- KTlI2 in C2/m: PET-OMAD-S (machine-learned potential) bulk modulus 14 GPa